DFT results

BEEF-vdW gives Mn2 Y1 Zn1 in R3m, rhombohedral a net magnetic moment of 0.00 μB per formula unit. LAK predicts that Hf1 O1 V2 in Cmmm, orthorhombic (remark: another spin order may be lower) has a net magnetic moment of 1.14 μB per formula unit. r2SCAN predicts that Co1 Ge4 Ni1 in P4/mmm, tetragonal has a net magnetic moment of 0.00 μB per formula unit. r2SCAN gives LiTiCoGe in F-43m a net magnetic moment of 0.00 μB per formula unit. r2SCAN+rVV10 predicts that β-vanadium pentoxide in P21/m, monoclinic has a net magnetic moment of 0.00 μB per formula unit. r2SCAN gives MgGdGa in P-62m (remark: other calculations of this phase find no net moment) a net magnetic moment of 7.08 μB per formula unit. r2SCAN gives Pr23Os7Tl4 in P63mc (remark: 4f moments left out) a net magnetic moment of 0.00 μB per formula unit. MS0 predicts that Fe2NiPd in Cmmm (remark: another spin order may be lower) has a net magnetic moment of 6.96 μB per formula unit.